First-principles data

AgCuGa2Se4 in I-4
functional: DFT-PBEsol
Voigt–Reuss–Hill shear modulus: 24.18 GPa
VRH Young's modulus: 64.58 GPa
C11: 86.59 GPa
C12: 55.72 GPa
C13: 55.31 GPa
C33: 84.03 GPa

Cd3HgS2Te2 in P3m1
functional: PET-MAD-S 1.6+D3(BJ) (machine-learned potential)
Voigt–Reuss–Hill shear modulus: 13.80 GPa
VRH Young's modulus: 37.84 GPa
C11: 68.76 GPa
C12: 40.37 GPa
C13: 35.72 GPa
C33: 79.64 GPa

Ag2MnS4Sn in I-4
functional: PET-OMat-S (machine-learned potential)
Voigt–Reuss–Hill shear modulus: 14.47 GPa
VRH Young's modulus: 39.78 GPa
νH: 0.374
longitudinal sound velocity vl (polycrystalline): 4.003 km/s
shear sound speed (polycrystalline): 1.794 km/s
ΘD (elastic): 209.2 K

AgCu2PTe4 in I-42m
functional: PET-MAD-S 1.6 (machine-learned potential)
Voigt–Reuss–Hill shear modulus: 19.63 GPa
VRH Young's modulus: 52.28 GPa
C11: 70.32 GPa
C12: 47.01 GPa
C13: 42.84 GPa
C33: 62.85 GPa